| compound | space group | method | result |
|---|---|---|---|
| orthorhombic PbGa$_2$ZnN$_4$ | Pmm2 | PET-OMat-S (machine-learned potential) | unit cell volume (Z = 1) 107.3 Å³ |
| trigonal Cd$_2$SeTe | P3m1 | DFT (PBEsol) | unit cell volume (8 atoms) 248.6 Å³ |